DFT results

Ag2 Au1 Ca4 In1 in R-3m
functional: r2SCAN meta-GGA
distance to the convex hull: 20 meV per atom
energy of cohesion: 2.98 eV per atom
DOS at EF: 0.42 per eV per atom
unrenormalized Sommerfeld coefficient γ0: 8.00 mJ/(mol K²)
D_calc: 5.63 g/cm3
E_form (SOC): -0.500 eV per atom

Co1 Eu2 O14 S2 Te2 in P-1
functional: r2SCAN meta-GGA
distance to the convex hull: 0.0 meV per atom
energy of cohesion: 4.71 eV per atom
DOS at EF: 0.52 per eV per atom
unrenormalized Sommerfeld coefficient γ0: 25.6 mJ/(mol K²)
D_calc: 5.14 g/cm3
E_form (SOC): -1.884 eV per atom

Ca1 Rh1 Si1 in P4/nmm
functional: r2SCAN meta-GGA
distance to the convex hull: 12 meV per atom
energy of cohesion: 4.96 eV per atom
DOS at EF: 0.45 per eV per atom
unrenormalized Sommerfeld coefficient γ0: 3.21 mJ/(mol K²)
D_calc: 4.85 g/cm3

Ba3 Mg2 in P-3m1
functional: r2SCAN meta-GGA
distance to the convex hull: 79 meV per atom
energy of cohesion: 1.89 eV per atom
DOS at EF: 1.01 per eV per atom
unrenormalized Sommerfeld coefficient γ0: 11.95 mJ/(mol K²)
D_calc: 3.09 g/cm3

Y2Zr4Ga3N3 in C2/c
functional: r2SCAN meta-GGA
distance to the convex hull: 54 meV per atom
energy of cohesion: 5.79 eV per atom
DOS at EF: 0.36 per eV per atom
unrenormalized Sommerfeld coefficient γ0: 10.1 mJ/(mol K²)
D_calc: 6.47 g/cm3

Ge4 Sr3 Zn4 in Immm
functional: r2SCAN meta-GGA
distance to the convex hull: 64 meV per atom
energy of cohesion: 2.91 eV per atom
DOS at EF: 0.19 per eV per atom
unrenormalized Sommerfeld coefficient γ0: 4.8 mJ/(mol K²)
D_calc: 5.73 g/cm3

La3Pt8Zn in R3m
functional: r2SCAN meta-GGA
distance to the convex hull: 35 meV per atom
energy of cohesion: 5.91 eV per atom
DOS at EF: 0.41 per eV per atom
unrenormalized Sommerfeld coefficient γ0: 11.6 mJ/(mol K²)
D_calc: 14.58 g/cm3
E_form (SOC): -0.992 eV per atom

Cd1 Sr1 Tl2 in Fm-3m
functional: r2SCAN meta-GGA
distance to the convex hull: 66 meV per atom
energy of cohesion: 2.04 eV per atom
DOS at EF: 0.36 per eV per atom
unrenormalized Sommerfeld coefficient γ0: 3.36 mJ/(mol K²)
D_calc: 8.89 g/cm3
E_form (SOC): -0.322 eV per atom

La5Pd2Au2 in Cmce
functional: r2SCAN meta-GGA
distance to the convex hull: 55 meV per atom
energy of cohesion: 4.59 eV per atom
DOS at EF: 1.00 per eV per atom
unrenormalized Sommerfeld coefficient γ0: 21.24 mJ/(mol K²)
D_calc: 8.58 g/cm3
E_form (SOC): -0.744 eV per atom

F12 Fr3 Pb4 in Im-3m
functional: r2SCAN meta-GGA
distance to the convex hull: 45 meV per atom
DOS at EF: 0.15 per eV per atom
unrenormalized Sommerfeld coefficient γ0: 6.8 mJ/(mol K²)
D_calc: 6.61 g/cm3
E_form (SOC): -2.513 eV per atom

Cr1 Hf1 Rh14 in P4/mmm
functional: r2SCAN meta-GGA
distance to the convex hull: 31 meV per atom
energy of cohesion: 5.58 eV per atom
DOS at EF: 1.06 per eV per atom
unrenormalized Sommerfeld coefficient γ0: 40.2 mJ/(mol K²)
D_calc: 12.34 g/cm3
E_form (SOC): -0.203 eV per atom

cubic Laves phase CaPd2
functional: r2SCAN meta-GGA
distance to the convex hull: 0.0 meV per atom
energy of cohesion: 4.14 eV per atom
DOS at EF: 0.55 per eV per atom
unrenormalized Sommerfeld coefficient γ0: 3.90 mJ/(mol K²)
D_calc: 7.45 g/cm3

RhPd3Sn4 in Pm
functional: r2SCAN meta-GGA
distance to the convex hull: 0.0 meV per atom
energy of cohesion: 4.36 eV per atom
DOS at EF: 0.25 per eV per atom
unrenormalized Sommerfeld coefficient γ0: 4.80 mJ/(mol K²)
D_calc: 9.72 g/cm3
E_form (SOC): -0.506 eV per atom

B3 Ca1 N6 Sr4 in Im-3m
functional: r2SCAN meta-GGA
distance to the convex hull: 15 meV per atom
energy of cohesion: 5.28 eV per atom
DOS at EF: 0.48 per eV per atom
unrenormalized Sommerfeld coefficient γ0: 15.7 mJ/(mol K²)
D_calc: 3.84 g/cm3

Al1 Pt1 Sr1 in Pnma
functional: r2SCAN meta-GGA
distance to the convex hull: 56 meV per atom
energy of cohesion: 4.58 eV per atom
DOS at EF: 0.48 per eV per atom
unrenormalized Sommerfeld coefficient γ0: 3.39 mJ/(mol K²)
D_calc: 7.54 g/cm3
E_form (SOC): -0.868 eV per atom

As2 Ca6 N1 in P21/c
functional: r²SCAN+rVV10
distance to the convex hull: 73 meV per atom
energy of cohesion: 3.75 eV per atom
DOS at EF: 0.07 per eV per atom
unrenormalized Sommerfeld coefficient γ0: 1.44 mJ/(mol K²)
D_calc: 2.86 g/cm3